Task: estimate the r²SCAN result for Sr2Pt4ZnSi3 (P-4m2).
Answer: stiffness matrix element C11 176 GPa, stiffness matrix element C12 80.4 GPa, stiffness matrix element C13 110 GPa, stiffness matrix element C33 172 GPa, stiffness matrix element C44 50.9 GPa and stiffness matrix element C66 10.3 GPa